- CaCo2RhSi2 [Imma]: r2SCAN imaginary part of the interband dielectric function at 3 eV 9.6, imaginary part of the interband dielectric function at 5 eV 7.5
- Hf3TiN4 [Cmmm], (100) surface: r2SCAN surface energy σ 1.62 J/m2
- Gd<sub>2</sub>Pd<sub>6</sub>In [P-3m1], -1.5% uniaxial strain along [0001]: PBEsol average volume per atom 18.4 Å³ per atom
- Na<sub>3</sub>CdSbSe<sub>4</sub> [P2<sub>1</sub>/c], 121Sb Mössbauer spectroscopy: r2SCAN+rVV10 Sb isomer shift relative to InSb -3.91 mm/s, e²qQ for Sb 10.52 mm/s, zz component of the Sb electric-field-gradient tensor in its principal axis system -24.0 ×10²¹ V/m², EFG asymmetry parameter η at the Sb site 0.09